DFT results

Cu₃DyPb₂Sr₂O₈ (P4/mmm) was studied in r2SCAN (remark: has imaginary modes; without LO-TO splitting), where its highest zone-center phonon frequency equals 644 cm-1.

TeO₂ (Fdd2) was studied in r2SCAN, where its largest Pockels coefficient equals 7.13 pm/V, its largest n3r equals 60.6 pm/V and its largest n3r over the permittivity along the field equals 6.66 pm/V.

Within HSE06, NiGdAs (P6₃/mmc) is found to have a net magnetic moment of 2.4 μB/atom.

a-SiAlZrBOxNy (Si:Al:Zr:B = 42:23:23:12, O:N = 56:44) was studied in r2SCAN+rVV10 (remark: a learned potential made the glass), where its longitudinal speed of sound equals 7.18 km/s and its transverse speed of sound equals 3.95 km/s.

Within HSE06, Au₃Rb₅Cs₂O₂ (I4/mmm) is found to have a calculated least direct gap of 1.40 eV, a calculated band gap with spin-orbit coupling of 1.27 eV and a calculated least direct gap with spin-orbit coupling of 1.36 eV.

Within r2SCAN, Ni₂ScSi₃ (I4/mmm) is found to have a volume of 14 Å³/atom.

Within HSE06+D3, ZrAs₂O₆F₂ (P-3m1) (pressure: 8 GPa) is found to have a calculated smallest direct gap of 5.675 eV.

K₆O₂BrCl (Cmmm) was studied in r2SCAN+SOC, where its valence spin splitting equals 0.00 meV, its valence spin splitting coefficient α equals 0.00 eV Å, its conduction spin splitting equals 0.00 meV and its conduction spin splitting coefficient α equals 0.00 eV Å.

Within r2SCAN, Sn₂ZrBa₃O₉ (P-3m1) (300 K) is found to have a median free path (heat carriers) of 20 nm, a median speed (heat carriers) of 3.1 km/s and a median lifetime (heat carriers) of 7.9 ps.

Within HSE06, VNa₂KSe₄ (I-42m) is found to have a mean electron effective mass of 1.08 m_e.

Within r2SCAN, orthorhombic BeSiN2 (Pna21) is found to have a density of 3.24 g/cm³, an energy above competing phases of -143 meV/atom and a cohesive energy of 5.91 eV/atom. Experiment gives BeSiN2 (Pna21) a density of 3.24 g/cm³ (298 K, X-ray).

C₈H₁₆MnN₈O₆ (P2₁/c) was studied in r2SCAN+rVV10, where its magnetisation equals 0.16 T.

Within r2SCAN shifted to the HSE06 gap+SOC, SnFrSb (P6₃mc) is found to have a calculated onset above band gap of 0.11 eV, an onset of direct absorption at 10 per μm of 1.63 eV, a direct absorption at 589 nm of 26 per μm and an efficiency of an ideal solar cell 0.5 μm thick by direct absorption of 3.4 %.

Within r2SCAN, LiCmO2 (P21/c) is found to have a mean Bader charge (Li) of 0.88 e, a mean Bader charge (Cm) of 2.02 e and a mean Bader charge (O) of -1.45 e.

CoGe₂ (Cmce) was studied in isotropic Eliashberg theory in r2SCAN, where its superconducting temperature by isotropic Eliashberg theory equals 0.0 K.

OsTlNaBr₆ (P-31c) was studied in r2SCAN+rVV10, where its field gradient Vzz (Na) equals 0.35 ×10²¹ V/m², its field gradient's asymmetry (Na) equals 0.00, its quadrupole coupling size (Na) equals 0.869 MHz, its highest NQR line (Na) equals 0.435 MHz, its field gradient Vzz (Tl) equals 0.175 ×10²¹ V/m² and its field gradient's asymmetry (Tl) equals 0.00.